BaGaH5 in Pmn2_1 was studied in DFT (r2SCAN), where its net moment equals 0.00 μB/formula unit.

Sc7V8MoO32 in C2 was studied in DFT (r2SCAN) (remark: the magnetic order is undecided), where its net moment equals 3.00 μB/formula unit.

Within DFT (r2SCAN), CaFeNb2N4 in Cmcm is found to have a net moment of 0.00 μB/formula unit.

Within DFT (r2SCAN), CoNiAlSi2 in P3m1 is found to have a net moment of 0.00 μB/formula unit.

Within r2SCAN+U, BiMg2FeO6 in R3 is found to have a net moment of 0.00 μB/formula unit.

Pb2Bi2O5 in C2/m was studied in r2SCAN+rVV10, where its net moment equals 0.00 μB/formula unit.

NaGe2N3 in Cmc2_1 was studied in DFT (r2SCAN), where its net moment equals 0.00 μB/formula unit.

Cu2MoO3 in C2/m was studied in DFT (r2SCAN) (remark: the magnetic order is undecided), where its net moment equals 1.00 μB/formula unit.

HgS2O7 in P2_1/c was studied in DFT (r2SCAN), where its net moment equals 0.00 μB/formula unit.

TiFeB2 in Pmn21 was studied in AM05 (remark: not the ground state), where its net moment equals 1.16 μB/formula unit.

Within r2SCAN+rVV10, AgCuI2Br6 in P-1 is found to have a net moment of 0.00 μB/formula unit.

RbScTeS in R-3m was studied in r2SCAN+rVV10, where its net moment equals 0.00 μB/formula unit.

MgCr2Te4 in Fd-3m was studied in DFT-PBE, where its net moment equals 6.00 μB/formula unit.

GdScWO6 in Pna2_1 was studied in hybrid DFT (HSE06) (remark: the magnetic order is undecided), where its net moment equals 0.00 μB/formula unit.

Within DFT (r2SCAN), Fe5Pd6Pt in Immm is found to have a net moment of 18.52 μB/formula unit.

Within vdW-DF-cx, InTa2Nb6S24 in C2/m is found to have a net moment of 0.00 μB/formula unit.